Zr4HCl4 in R3m by r²SCAN -> α_sol (flat surface) 65 %, plasmonic figure of merit −ε′/ε″ at 633 nm 0.00, 633 nm reflectivity 31 %, daylight transmittance at a film thickness of 10 nm 43 %
tetragonal HfSiTe in P4/nmm, #129 by r²SCAN -> α_sol (flat surface) 58 %, plasmonic figure of merit −ε′/ε″ at 633 nm 0.00, 633 nm reflectivity 35 %
B2 ZnTe by r2SCAN+rVV10 -> α_sol (flat surface) 25 %, plasmonic figure of merit −ε′/ε″ at 633 nm 0.23, 633 nm reflectivity 57 %, daylight transmittance at a film thickness of 10 nm 24 %, polarization-dependent reflectance difference (633 nm) 0 points
Pb2SbTe in P4/nmm by r²SCAN -> α_sol (flat surface) 32 %, plasmonic figure of merit −ε′/ε″ at 300 nm 1.98, 300 nm reflectivity 73 %, daylight transmittance at a film thickness of 10 nm 11 %, polarization-dependent reflectance difference (300 nm) 0 points